DFT results

evGW0 from r2SCAN run on CaGe4O9 (C2) finished: least direct gap by evGW0 = 6.36 eV